Computed values

[rev-vdW-DF2] BN in Fmm2, at 1 GPa: longest distance from B to its first shell of neighbours = 1.449 Å, change in volume = -2.680 %